Compound & Symmetry & Theory & Remark & Result \\
\hline
Ge3As2Te3 & R3m & r²SCAN+D4 & - & unit cell volume (hexagonal axes, Z = 3) 637.7 Å³ \\
tetragonal NbBi2O5Cl & P4mm, tetragonal & r²SCAN+rVV10 & - & unit cell volume (9 atoms) 151.7 Å³ \\
rock-salt GeSe & Fm-3m, cubic & DFT (PBE) & - & unit cell volume (Z = 4) 181.3 Å³ \\
NaLiI6O16 & P-4 & DFT (PBE) & - & unit cell volume 394.7 Å³; number of formula units Z 1 \\
U3As4 & I-43d & DFT (PBEsol) & - & unit cell volume 585.4 Å³; number of formula units Z 4 \\
Cs4Hg3Zn3Ge2Se12 & C2/c & r2SCAN meta-GGA & - & unit cell volume 3006 Å³; number of atoms in the cell 96 \\
orthorhombic manganese iron silicide MnFe4Si3 & Amm2, orthorhombic & r2SCAN meta-GGA & - & unit cell volume 371.2 Å³; number of formula units Z 4 \\
SiO2 & I-4 & BKS (force field) & doubtful & unit cell volume 370.3 Å³; number of formula units Z 8; volume per atom 15.43 Å³ \\
cubic barium aluminum bismuth oxide Ba2AlBiO6 & Fm-3m, cubic & SevenNet-0 (machine-learned potential) & - & unit cell volume 563.5 Å³; number of formula units Z 4 \\
Cd4ZnS5 & R3m & r²SCAN+rVV10 & - & unit cell volume (hexagonal axes) 715.5 Å³; number of formula units Z 3 \\
Fe4BiP & P4mm & DFT (PBE) & - & unit cell volume (6 atoms) 86.44 Å³ \\
monoclinic PdAuSn8 intermetallic & P2/c, monoclinic & PET-OMAD-S (machine-learned potential) & - & unit cell volume 482.7 Å³; number of atoms in the cell 20 \\